[r2SCAN+rVV10] trigonal Pr2GeBrCl (P3m1, trigonal): formation energy per atom = -1.81 eV per atom
[r2SCAN+U] monoclinic V7CaO8 (C2/m, monoclinic): formation energy per atom = -2.26 eV per atom
[DFT (LDA)] chalcopyrite AlAgSe2: formation energy per atom = -0.57 eV per atom
[r2SCAN+rVV10] LaBi6RuO8(NO3)8 (Cm): formation energy per atom = -0.84 eV per atom
[rMS-RPBEl] tetragonal GaAlIn2Zr2Ta2 (P4mm, tetragonal), periodic 1/1 multilayer (remark: doubtful: it includes the strain energy of another functional's geometry): formation energy per atom = -0.22 eV per atom
[DFT (r2SCAN)] Ti2WMoC4 (C2/m): formation energy per atom = -0.58 eV per atom
[r2SCAN+rVV10] Tl3ErBi2Se6 (C2/m): formation energy per atom = -0.87 eV per atom
[r2SCAN+rVV10] triclinic Sm(NH2SO3)3·2H2O (P-1, triclinic): formation energy per atom = -1.27 eV per atom